DFT results

- rhombohedral AgF2Rb(11-20) surface (R-3m), 12.3 Å thick film: HSEsol+SOC surface EA 1.85 eV
- tetragonal Au2BaSi(110) surface (I41/amd), 3.8 Å thick film: DFT (LDA) surface EA 3.60 eV
- GaSe2, I(Se) center (2-fold site) in a sheet, 1 of 48 replaced: vdW-DF EA 4.35 eV
- YNiSb (F-43m), (100) surface, ending in YSb over Ni, from the bulk band edges: DFT-r2SCAN surface EA 2.99 eV
- orthorhombic MgS2SeZn2(100) surface (Imm2), 3.9 Å thick film: rev-vdW-DF2 surface EA 3.61 eV
- orthorhombic sodium tetrachlorozincate (Na2ZnCl4) (Pnma), (010) surface plane, terminated by a half-occupied layer of Na, with Cl beneath, from the bulk band edges: DFT-HSE06 surface EA 1.82 eV
- monoclinic silver tetrachloroaurate (AgAuCl4) (C2/c), two-dimensional (2D) nanosheet, number of layers: 1: r2SCAN+D3(BJ) surface EA 5.90 eV
- triclinic C14H20CuN4O12Zn(-111) surface (P-1), H-terminated, with H, O, H2O2, H and C2H beneath, from the bulk band edges: r2SCAN+rVV10 surface EA 3.42 eV
- triclinic C24H32CuN4O6(011) surface (P-1), terminated by H (out of 3 H), with 2 H (out of 3 H) and 2 H beneath, from the bulk band edges: DFT-HSE06 surface EA 2.09 eV
- trigonal NaTb(SO4)2·H2O(10-10) surface (P3121), O-terminated, with O and O beneath, from the bulk band edges: DFT-r2SCAN (remark: 4f levels left out) surface EA 1.48 eV
- orthorhombic BeSe2Zn(010) surface (Pmc21), ZnSe-terminated, with Be beneath, from the bulk band edges: DFT-r2SCAN surface EA 2.86 eV
- orthorhombic strontium tetraborate (SrB4O7) (Pmn21), (100) surface plane, SrO-terminated, with B beneath, from the bulk band edges: DFT-r2SCAN surface EA -2.98 eV